Computed values

Zr₂BeGeTe (#187), element: Ge by r2SCAN+rVV10, harmonic => upper-to-lower edge frequency ratio of the lowest phonon band gap (r2SCAN, 1 if no gap) 1.3, zero-point energy (r2SCAN) 44.5 meV atom⁻¹, S_vib(298 K, r2SCAN) 137.0 J/(mol K), mean vibration frequency of germanium atoms with the r²SCAN meta-GGA 208 1/cm, mean force constant of Ge (r2SCAN) 222 N/m, RMS displacement of Ge along one axis at 0 K (r2SCAN) 0.0359 Å
intermetallic LaMg₆Zn₄ (#187) by DFT (r2SCAN) => energy above the hull (EAH) 13 meV atom⁻¹, cohesive energy 2.01 eV atom⁻¹, DOS at E_F 0.26 per eV per atom, unrenormalised electronic heat capacity coefficient 6.8 mJ/(mol K²), mass density 4.02 g/cm³
BaNb₄O₆ (barium niobium oxide) (#123) by DFT (r2SCAN) => S_vib(50 K) 12 J/(mol K), S_vib(100 K) 53 J/(mol K), S_vib(200 K) 146 J/(mol K), S_vib(298 K) 227 J/(mol K), S_vib(600 K) 397 J/(mol K), S_vib(1000 K) 531 J/(mol K)
ordered TiS₀.₅Se₁.₅ (#6) by PBEsol+DMFT => Sommerfeld coefficient 1.263 mJ/(mol K²)
MnGaAl2 (I4/mmm) by DFT (r2SCAN) => energy above the hull (EAH) 23 meV atom⁻¹, cohesive energy 3.49 eV atom⁻¹, DOS at E_F 0.33 per eV per atom, unrenormalised electronic heat capacity coefficient 3.08 mJ/(mol K²), mass density 5.07 g/cm³
Ca₂SnSbN (#123) by DFT (r2SCAN) => energy above the hull (EAH) 123 meV atom⁻¹, cohesive energy 3.72 eV atom⁻¹, DOS at E_F 0.21 per eV per atom, unrenormalised electronic heat capacity coefficient 2.50 mJ/(mol K²), mass density 4.96 g/cm³, E_form (SOC) -0.762 eV atom⁻¹
trirutile cobalt tantalate (CoTa2O6) by harmonic phonons (r2SCAN, with PBEsol+U's Born charges) => upper-to-lower edge frequency ratio of the lowest phonon band gap (r2SCAN, 1 if no gap) 1.01, zero-point energy (r2SCAN) 66.8 meV atom⁻¹, S_vib(298 K, r2SCAN) 179.1 J/(mol K), C_v (r2SCAN, harmonic, T = 298 K) 171.0 J/(mol K)
BaCa2Zr2O7 (Imm2) by DFT (r2SCAN) => S_vib(50 K) 25 J/(mol K), S_vib(100 K) 78 J/(mol K), S_vib(200 K) 187 J/(mol K), S_vib(298 K) 276 J/(mol K), S_vib(600 K) 463 J/(mol K), S_vib(1000 K) 611 J/(mol K)
intermetallic Ti₅NbFe₄ (#123) by DFT (r2SCAN) => energy above the hull (EAH) 22 meV atom⁻¹, cohesive energy 5.01 eV atom⁻¹, DOS at E_F 0.35 per eV per atom, unrenormalised electronic heat capacity coefficient 8.3 mJ/(mol K²), mass density 6.75 g/cm³
Cs2NaMn(CN)6 (P21/c) by DFT (r2SCAN) => S_vib(50 K) 80 J/(mol K), S_vib(100 K) 179 J/(mol K), S_vib(200 K) 334 J/(mol K), S_vib(298 K) 448 J/(mol K), S_vib(600 K) 675 J/(mol K), S_vib(1000 K) 858 J/(mol K)
intermetallic Y₃Mg₂Zr₂ (#65) by DFT (r2SCAN) => energy above the hull (EAH) 93 meV atom⁻¹, cohesive energy 3.85 eV atom⁻¹, DOS at E_F 0.72 per eV per atom, unrenormalised electronic heat capacity coefficient 11.90 mJ/(mol K²), mass density 4.29 g/cm³
MnIn5 (I4/mcm) by DFT (r2SCAN) => energy above the hull (EAH) 21 meV atom⁻¹, cohesive energy 2.55 eV atom⁻¹, DOS at E_F 0.47 per eV per atom, unrenormalised electronic heat capacity coefficient 6.66 mJ/(mol K²), mass density 7.22 g/cm³